1. Li2 O2 Pd1 [Immm]: r2SCAN unit cell volume 103.0 Å³, number of formula units Z 2
2. Bi2S2Se [P-3m1]: PET-OMat-S+D3(BJ) (machine-learned potential) unit cell volume 164.3 Å³, number of formula units Z 1
3. Co5 Mn1 [P-3m1]: r2SCAN conventional cell volume (Z = 1) 68.04 Å³, volume per atom 11.34 Å³
4. Hg3 S3 Te4 Zn4 [R3m]: Stillinger-Weber (force field) cell volume (hexagonal axes, Z = 3) 1108 Å³
5. ZnNiF6 [R-3]: r2SCAN+rVV10 volume of the unit cell (hexagonal axes, Z = 3) 257.3 Å³
6. alpha-quartz SiO2 [P3221]: r2SCAN volume of the unit cell (Z = 3) 113.6 Å³
7. O3 Rb1 V1 [Pbcm]: r2SCAN cell volume V 344.0 Å³, number of atoms in the cell 20
8. Al1 Bi1 Cl6 [R-3]: HSE06 unit cell volume (hexagonal axes, 24 atoms) 598.4 Å³
9. Te2 Zr1 [P-3m1]: PBE+D3(BJ) cell volume V 85.08 Å³, number of formula units Z 1, volume per atom 28.36 Å³
10. Mg2 O1 Ra1 S2 [Immm]: PET-MAD-S 1.6 (machine-learned potential) volume of the unit cell (Z = 2) 254.3 Å³, volume per atom 21.19 Å³
11. F6 K1 Rh1 Sr1 [P312]: HISS unit cell volume 149.2 Å³, number of atoms in the cell 9
12. Ag2GaBSe4 [I-4]: HSE06 cell volume V 353.0 Å³, number of atoms in the cell 16
13. B1 Li1 Si1 [P63mc]: r2SCAN cell volume V (Z = 2) 62.04 Å³, volume per atom 10.34 Å³
14. Hg1 Mg1 O2 [P63/mmc]: r2SCAN volume of the conventional unit cell 106.9 Å³, number of formula units Z 2, volume per atom 13.36 Å³
15. Ag2 Cu1 Ge1 S4 [I-4]: PBEsol volume of the conventional unit cell 322.0 Å³, number of atoms in the cell 16, volume per atom 20.13 Å³
16. Sc2SiSe [Cmcm]: r2SCAN cell volume 306.7 Å³, number of formula units Z 4, volume per atom 19.17 Å³